Simulation summary

BaCa2Si3O9 (P-1) by r2SCAN -> mean atoms-in-molecules (AIM) basin volume for Ba 23.9 Å³, mean atoms-in-molecules (AIM) basin volume for Ca 12.0 Å³, mean atoms-in-molecules (AIM) basin volume for Si 2.8 Å³, mean atoms-in-molecules (AIM) basin volume for O 15.9 Å³
Al2NbTe6V (No. 2) by r2SCAN+rVV10 -> calculated density 5.37 g/cm3, decomposition energy (negative if stable) 38 meV/atom, cohesion energy 3.94 eV per atom, total DOS at the Fermi energy 0.17 per eV per atom
Te4Zr (No. 124) by r2SCAN+rVV10 -> reflectance at 450 nm 44 %, reflectance at 550 nm 42 %, reflectance at 633 nm 38 %, reflectance at 650 nm 37 %
BaMgZn (No. 12) by r2SCAN -> stiffness matrix element C44 14.3 GPa, stiffness matrix element C55 6.0 GPa, stiffness matrix element C66 14.3 GPa, stiffness matrix element C15 3.6 GPa, stiffness matrix element C25 0.9 GPa, stiffness matrix element C35 -6.9 GPa
GeSeTe3Zr (No. 36) by r2SCAN+rVV10 -> CB effective mass m_n* within the layers 0.39 m_e, m*_DOS (electrons) 0.89 m_e, effective density of states at the conduction band edge at room temperature 2.1e+19 per cm³, E_CB2 − E_CB1 0.00 eV, hole mass 0.51 m_e, effective mass of holes within the layers 0.48 m_e
InLaO3 (No. 11), 300 K by r2SCAN -> median group velocity v_g of the heat carriers in the direction of maximum thermal conductivity 2.5 km/s, median lifetime of heat-carrying phonons along the direction of highest thermal conductivity 15 ps
Co2CuHf (No. 123), keeping the HfRh2Cu lattice by r2SCAN -> mean nearest-neighbour (NN) spacing 2.703 Å, Co-site bond length averaged over the 12 nearest neighbours 2.748 Å
C14 Laves phase Fe2Nb (No. 194) by AM05 -> ΔE_f -0.18 eV per atom; vs observed: formation enthalpy = -61.4 kJ/mol (C14)
a-Si-Y-Sr-O (cation ratio Si:Y:Sr = 68:24:8) by r2SCAN+rVV10 (remark: a learned potential made the glass; this method failed its lab check; its conductivities tend to be low) -> κ_AF at 100 K 0.400 W m⁻¹ K⁻¹, κ_AF at 150 K 0.530 W m⁻¹ K⁻¹, κ_AF at 200 K 0.618 W m⁻¹ K⁻¹, κ_AF at 250 K 0.682 W m⁻¹ K⁻¹, κ_AF at 400 K 0.796 W m⁻¹ K⁻¹, κ_AF at 500 K 0.838 W m⁻¹ K⁻¹
FeO3Sr (No. 12) by r2SCAN+U -> valence-band hole effective mass at an angle of 3° to the reciprocal axis a* 3.8 m_e, m_h* (∥ b) 4.0 m_e, effective mass of holes at 3° to the c-axis 13 m_e
Ac5Pu2S12 (No. 12) by r2SCAN+rVV10 -> convex hull distance ΔE_hull 140 meV/atom, cohesion energy 5.53 eV per atom, calculated density 5.96 g/cm3, formation enthalpy with spin-orbit coupling -2.192 eV per atom
As3PtSr2 (No. 69) by r2SCAN+rVV10 -> N(E_F) 0.32 per eV per atom
EuPaS4 (No. 141) by r2SCAN -> magnetization M 0.00 μ_B/atom
C2H6BaN4O5 (No. 14) by r2SCAN+rVV10 shifted to the HSE06 gap -> 589 nm refractive index along an indicatrix axis inclined at 5° to a 1.55, refractive index along the b axis at 589 nm 1.73, refractive index n for 589 nm light polarised almost normal to the a–b plane 1.74
Br4LiY (No. 12) by rVV10 -> volume 29.3 Å3/atom
N6SmTi4 (No. 12), double counting: following, bands: r2scan, kelvin: 600, wavelength: 633 by r2SCAN+DMFT at 600 K with no U on the anions (remark: 4f levels left out) -> E_g from paramagnetic DMFT optics 0.0 eV, DMFT-calculated reflectivity R at λ = 633 nm 33 %, DMFT absorption coefficient at 633 nm 16.3 per μm, optical spectral weight ratio SW_DMFT/SW_band (0.5 eV cutoff) 93 %, fraction of incident solar energy absorbed by the flat metal surface in DMFT 67 %, daylight transmittance at a film thickness of 10 nm from dynamical mean-field theory 43 %